{"compound": "(010) Li2HgSnSe4 surface", "space_group": "Pc", "method": "r2SCAN+rVV10", "valence band maximum below the vacuum level [eV]": 6.08}
{"compound": "LaZn3As3", "space_group": "Pnma", "system": "Al on Zn's site, site 4c at 0.05 0.25 0.77, in the growth that favours it most", "method": "r2SCAN with HSE06 band edges", "remark": "further charges may be stable", "formation energy in the +1 charge state with the Fermi level at the valence band maximum [eV]": 0.00, "formation energy in the 0 charge state with the Fermi level at the valence band maximum [eV]": 0.44}
{"compound": "PrEr3S6", "space_group": "P21/m", "system": "at 300 K", "method": "DFT-r2SCAN", "grain-interior phonon thermal conductivity parallel to a at 100 nm grain size [W m⁻¹ K⁻¹]": 1.6, "intragranular κ_lat along the b axis (grain size 100 nm) [W m⁻¹ K⁻¹]": 3.2, "lattice thermal conductivity along the c axis within a single 100 nm grain [W m⁻¹ K⁻¹]": 2.1}
{"compound": "KMo3Se3", "space_group": "P63/m", "method": "r2SCAN+SOC", "remark": "The undoped crystal's own electrons and holes change the coefficient by 10 μV/K or more up to 10²⁰ per cm³ at 300 K, up to 10²⁰ at 600 K and up to 10²⁰ at 900 K, and the second set's often at heavier doping and lower temperature too. Those values, of which some even have their sign reversed, hang on the overlap, and on giving electrons and holes the same relaxation time. r2SCAN can close a real gap. HSE06 gives these bands no gap", "Seebeck coefficient at zero doping and 600 K with 1/τ(E) ∝ DOS(E) [μV/K]": -3, "Seebeck coefficient at zero doping and 900 K with 1/τ(E) ∝ DOS(E) [μV/K]": 1}
{"compound": "Ni5Ge", "space_group": "Cmmm", "system": "(010) surface, 10.4 Å film", "method": "PET-OMat-S (machine-learned potential)", "E_surf [J/m2]": 2.41}
{"compound": "baddeleyite-type HfO2", "system": "Al incorporated on the Hf sublattice next to Ba incorporated on the Hf sublattice", "method": "DFT-r2SCAN", "remark": "the host may rearrange around Al_Hf–Ba_Hf(0); the host may rearrange around Al_Hf–Ba_Hf(-1)", "(1−/0) charge transition level above the VBM [eV]": 0.26}
{"compound": "Mn2Pt6Ni", "space_group": "Fmmm", "method": "DFT-PBEsol", "remark": "not the ground state", "density of states within about 0.2 eV of the Fermi energy [states/eV per atom]": 0.931, "near-E_F spin polarization [%]": 41.69, "isotropic shear modulus μ (Hill approximation) [GPa]": 91.37, "Young's modulus E in the Hill approximation [GPa]": 243.2, "highest spin moment of any atom [Bohr magnetons]": 3.364, "ν_VRH": 0.331}
{"compound": "LaNi3PtB", "space_group": "P6/mmm", "method": "DFT-r2SCAN", "interband ε_2 at 0.5 eV": 48, "interband ε_2 at 0.75 eV": 39, "interband ε_2 at 1 eV": 42, "interband ε_2 at 1.25 eV": 33, "interband ε_2 at 1.5 eV": 23, "interband ε_2 at 2 eV": 28}
{"compound": "YTaC2", "space_group": "R-3m", "method": "Eliashberg theory (on r2SCAN's linear response, with PBEsol's spin-orbit correction)", "λ⟨ω²⟩ (r2SCAN, with any SOC correction) [meV²]": 523, "Allen–Dynes logarithmic average frequency [meV]": 21.5}
{"compound": "BeZnTe2", "space_group": "R3m", "system": "+4.5% biaxial strain in the (0001) plane, other dimensions held", "method": "DFT-PBEsol", "remark": "without LO-TO splitting", "highest phonon wavenumber at q = 0 (without LO–TO splitting) [cm^-1]": 442}
{"compound": "Pb2OI2", "space_group": "C2/m", "method": "r2SCAN+rVV10", "EFG V_zz (O) [×10²¹ V/m²]": -5.73, "quadrupole asymmetry parameter for oxygen": 0.41, "absolute value of eQV_zz/h at the oxygen nucleus [MHz]": 3.55, "maximum oxygen nuclear quadrupole resonance (NQR) frequency [MHz]": 1.03}
{"compound": "Ca2Al2Se5", "space_group": "P-3m1", "method": "r2SCAN+rVV10", "elastic stiffness constant C11 [GPa]": 83.0, "elastic stiffness constant C12 [GPa]": 31.8, "elastic stiffness constant C13 [GPa]": 17.5, "elastic stiffness constant C33 [GPa]": 51.0, "elastic stiffness constant C44 [GPa]": 14.2, "elastic stiffness constant C14 [GPa]": -0.4}
{"compound": "Sr2Mg4Au3Zn", "space_group": "P-4m2", "method": "DFT-r2SCAN", "shortest Mg–Au distance [Å]": 2.67, "shortest Mg–Zn distance [Å]": 2.69, "shortest Sr–Au distance [Å]": 3.49}
{"compound": "Ba2Mg3F10", "space_group": "C2/m", "method": "r2SCAN+rVV10", "magnetization M [μB/atom]": 0.00}
{"compound": "V2PdN", "space_group": "P63/mmc", "system": "(10-12) surface", "method": "DFT-r2SCAN", "E_surf [J/m2]": 2.17}
{"compound": "SrMgO4", "space_group": "C2", "method": "DFT-PBEsol", "low-frequency dielectric constant": 9.0}
{"compound": "V8O15", "space_group": "P-1", "system": "element: V", "method": "PBEsol+U+V (U and V by linear response)", "maximum atomic moment m_max within PBEsol+U+V [Bohr magnetons]": 1.47}
{"compound": "MgB2C2", "space_group": "Pnnm", "system": "at 300 K", "method": "DFT-r2SCAN", "cubic force at classical thermal amplitudes (% of harmonic)": 10, "four-phonon percentage of the total scattering rate of heat-carrying phonons": 4, "percentage contribution of tunneling to thermal conductivity": 1}
{"compound": "Mo8BS16Cl3", "space_group": "R32", "method": "r2SCAN+rVV10", "ΔE_f [eV per atom]": -1.01}
{"compound": "C14H14O3", "space_group": "P-1", "method": "r2SCAN+rVV10", "K_0 [GPa]": 14}
{"compound": "IrAuSn4", "space_group": "P4/mmm", "method": "DFT-PBEsol", "K_0 [GPa]": 98}
{"compound": "Y2AgAuS4", "space_group": "P-6m2", "method": "r2SCAN and r2SCAN+rVV10", "max. EO coefficient r_ij [pm/V]": 0.01, "maximum n³r [pm/V]": 0.06, "maximum electro-optic figure of merit n³r/ε (ε along the field) [pm/V]": 0.01}
{"compound": "BaMgIrGa2", "space_group": "P4/mmm", "method": "DFT-r2SCAN", "R at λ = 450 nm [%]": 45, "R at λ = 550 nm [%]": 43, "R at λ = 633 nm [%]": 41, "R at λ = 650 nm [%]": 41}
{"compound": "Ge/AlPSb (37.5% Sb) on Ge(110)", "method": "HSE06+SOC", "VBM of Ge relative to AlP0.625Sb0.375 [eV]": 0.770, "calculated band gap E_g of Ge [eV]": 0.716, "calculated band gap E_g of AlP0.625Sb0.375 [eV]": 1.252}